compound, space group, theory, remark, undoped Seebeck coefficient with scattering by density of states (300 K) [μV/K], undoped Seebeck coefficient with scattering by density of states (600 K) [μV/K], undoped Seebeck coefficient with scattering by density of states (900 K) [μV/K]
Ir5Hf3B2, P4/mbm, r2SCAN with spin–orbit coupling, "The undoped crystal's own electrons and holes change the coefficient by 10 μV/K or more up to 10²¹ per cm³ at 300 K, up to 10²¹ at 600 K and up to 10²¹ at 900 K, and the second set's often at heavier doping and lower temperature too. Those values, of which some even have their sign reversed, hang on the overlap, and on giving electrons and holes the same relaxation time. r2SCAN can close a real gap. HSE06 gives these bands no gap", 8, 12, 12
NbSb2, C2/m, r2SCAN with spin–orbit coupling, "The undoped crystal's own electrons and holes change the coefficient by 10 μV/K or more up to 10²⁰ per cm³ at 300 K, up to 10²¹ at 600 K and up to 10²¹ at 900 K, and the second set's often at heavier doping and lower temperature too. Those values, of which some even have their sign reversed, hang on the overlap, and on giving electrons and holes the same relaxation time. HSE06 gives these bands no gap", -32, -37, -30